At the PET-OMat-S (machine-learned potential) level, InAuCu$_2$ (space group P4/mmm, no. 123) shows a unit cell volume of 63.19 Å³ and a number of atoms in the cell of 4.
According to r²SCAN, Sc6PtSe5 (space group C2/m) has a unit cell volume (24 atoms) of 499.3 Å³.
According to r²SCAN+rVV10, RbMgHF2 (space group Pmma) has a unit cell volume of 133.2 Å³ and a number of atoms in the cell of 10.
According to MACE-MPA-0 (machine-learned potential), SnTiZnMgO$_6$ (space group R3, no. 146) has a unit cell volume (hexagonal axes) of 340.3 Å³ and a number of atoms in the cell of 30.
According to LDA, bcc Rh has a unit cell volume (2 atoms) of 27.30 Å³.
According to r²SCAN, ScTa5Nb3 (space group Imm2) has a unit cell volume of 334.2 Å³ and a number of formula units Z of 2.
According to r²SCAN, AlOs$_3$Si$_2$ (space group P$\bar{3}$m1, no. 164) has a unit cell volume of 76.92 Å³ and a number of atoms in the cell of 6.
At the vdW-DF3-opt2 level, PbSi$_5$Ge$_6$ (space group C222, no. 21) shows a unit cell volume of 547.7 Å³, a number of formula units Z of 2 and a volume per atom of 22.82 Å³.